We ran AM05 on cubic LaF₃ (lanthanum trifluoride) (No. 221) and found that its volume of the unit cell (4 atoms) is 101.4 Å³.

When tetragonal SrLu₂H₈ (No. 123) is calculated with PET-OMAD-S (machine-learned potential), the unit cell volume (11 atoms) is 143.4 Å³ and the volume per atom is 13.03 Å³.

We ran DFT (PBE) on antifluorite dicalcium germanide and found that its conventional cell volume (Z = 4) is 374.7 Å³.

When hexagonal TiVIr₆ (No. 187) is calculated with SevenNet-0 (machine-learned potential), the cell volume (Z = 1) is 115.0 Å³.